Simulation summary

When SmZn2Ga2 [I4/mmm] is calculated with r²SCAN, the volume of the unit cell is 183.7 Å³ and the number of atoms in the cell is 10. When AgGaSe2 [P3221] is calculated with r2SCAN+rVV10, the unit cell volume (12 atoms) is 282.7 Å³ and the volume per atom is 23.56 Å³. When TlScSn2Br8 [P-1] is calculated with r2SCAN+rVV10, the volume of the unit cell is 374.9 Å³ and the number of formula units Z is 1. We ran r2SCAN+rVV10 on KMg2PCl2 [P-3m1] and found that its unit-cell volume (Z = 1) is 154.0 Å³. We ran r²SCAN on MgZnSe2 [Cm] and found that its volume of the conventional unit cell is 587.0 Å³ and its number of formula units Z is 6. When Ag4CuAuN2Te8 [P-4] is calculated with vdW-DF3-opt1, the unit cell volume is 415.6 Å³ and the number of atoms in the cell is 16. We ran PET-OMat-S (machine-learned potential) on SrMnRhP2 [I-4m2] and found that its cell volume V is 179.1 Å³, its number of atoms in the cell is 10 and its volume per atom is 17.91 Å³. When B2PAs [P-4m2] is calculated with r²SCAN, the unit cell volume (4 atoms) is 50.56 Å³. When Au2ZnSnS4 [I-42m] is calculated with r²SCAN, the cell volume V (16 atoms) is 360.9 Å³ and the volume per atom is 22.56 Å³. When BaPt2Ag2 [I4/mmm] is calculated with PBE, the volume of the conventional unit cell (Z = 2) is 230.0 Å³. We ran r²SCAN on Cs2MgIBr3 [Immm] and found that its unit-cell volume (Z = 2) is 563.0 Å³ and its volume per atom is 40.21 Å³. When Rb2Ra2S2O [Cm] is calculated with r2SCAN+D4, the volume of the conventional unit cell is 531.8 Å³, the number of atoms in the cell is 14 and the volume per atom is 37.99 Å³.